Simulation summary

Calculations on rhombohedral CuLaPBr in #166 with r2SCAN+rVV10 yield an electron density of states mass of 1.9 m_e, an effective density of conduction states at 300 K of 6.4e+19 per cm³, a distance to the next conduction band of 0.66 eV, a hole mass of 4.0 m_e, a hole density of states mass of 5.9 m_e and an effective density of valence states at 300 K of 3.6e+20 per cm³. Calculations on monoclinic BaGeAs₂ in #15 with r2SCAN+rVV10 yield an electron density of states mass of 0.79 m_e, an effective density of conduction states at 300 K of 1.8e+19 per cm³, a distance to the next conduction band of 0.00 eV, a hole mass of 0.87 m_e, a hole density of states mass of 2.6 m_e and an effective density of valence states at 300 K of 1.1e+20 per cm³. With r2SCAN+rVV10, we obtain for rhombohedral LuGdBa₃S₆ in #167 an electron density of states mass of 3.2 m_e, an effective density of conduction states at 300 K of 1.4e+20 per cm³, a distance to the next conduction band of its spin of 0.31 eV, a distance to the conduction bottom of the other spin of 0.24 eV, a hole mass of 2.2 m_e and a hole density of states mass of 2.3 m_e. Calculations on C22H18O8 in P-1 with r2SCAN+rVV10 yield an electron density of states mass of 5.4 m_e, an effective density of conduction states at 300 K of 3.1e+20 per cm³, a distance to the next conduction band of 0.45 eV, a hole mass of 3.9 m_e, a hole density of states mass of 4.4 m_e and an effective density of valence states at 300 K of 2.3e+20 per cm³. Calculations on cubic AlRhZrMg in #216 with r²SCAN yield an electron density of states mass of 1.9 m_e, an effective density of conduction states at 300 K of 6.7e+19 per cm³, a distance to the next conduction band of 0.88 eV, a hole mass of 1.1 m_e, a hole density of states mass of 4.7 m_e and an effective density of valence states at 300 K of 2.5e+20 per cm³. With r2SCAN+rVV10, we obtain for tetragonal Pb₂Cs₃Br₇ in #139 an electron density of states mass of 0.85 m_e, an effective density of conduction states at 300 K of 2e+19 per cm³, a distance to the next conduction band of 0.00 eV, a hole mass of 0.33 m_e, a hole density of states mass of 0.72 m_e and an effective density of valence states at 300 K of 1.5e+19 per cm³. Calculations on tetragonal EuHBr in #129 with r²SCAN yield an electron density of states mass of 0.42 m_e, an effective density of conduction states at 300 K of 6.8e+18 per cm³, a distance to the next conduction band of its spin of 0.90 eV, a distance to the conduction bottom of the other spin of 0.47 eV, a hole mass of 41 m_e and a hole density of states mass of 36 m_e. With r²SCAN, we obtain for ZnSnP2 in P-4m2 an electron density of states mass of 0.31 m_e, an effective density of conduction states at 300 K of 4.3e+18 per cm³, a distance to the next conduction band of 0.64 eV, a hole mass of 0.40 m_e, a hole density of states mass of 0.93 m_e and an effective density of valence states at 300 K of 2.3e+19 per cm³. Calculations on monoclinic Hg₂K₂Te₂Se in #12 with r2SCAN+rVV10 yield an electron density of states mass of 0.62 m_e, an effective density of conduction states at 300 K of 1.2e+19 per cm³, a distance to the next conduction band of 1.64 eV, a hole mass of 0.86 m_e, a hole density of states mass of 2.4 m_e and an effective density of valence states at 300 K of 9.4e+19 per cm³. With r2SCAN+U+rVV10, we obtain for triclinic TiInPbI₆ in #1 an electron density of states mass of 6.7 m_e, an effective density of conduction states at 300 K of 4.3e+20 per cm³, a distance to the next conduction band of its spin of 0.02 eV, a distance to the conduction bottom of the other spin of 0.63 eV, a hole mass of 1.8 m_e and a hole density of states mass of 3.0 m_e. Calculations on orthorhombic SeS in #19 with r2SCAN+rVV10 yield an electron density of states mass of 2.0 m_e, an effective density of conduction states at 300 K of 6.9e+19 per cm³, a distance to the next conduction band of 0.01 eV, a hole mass of 1.5 m_e, a hole density of states mass of 3.2 m_e and an effective density of valence states at 300 K of 1.4e+20 per cm³. Calculations on orthorhombic TaBa₂As₃ in #64 with r2SCAN+rVV10 yield an electron density of states mass of 0.57 m_e, an effective density of conduction states at 300 K of 1.1e+19 per cm³, a distance to the next conduction band of 0.14 eV, a hole mass of 0.30 m_e, a hole density of states mass of 0.81 m_e and an effective density of valence states at 300 K of 1.8e+19 per cm³.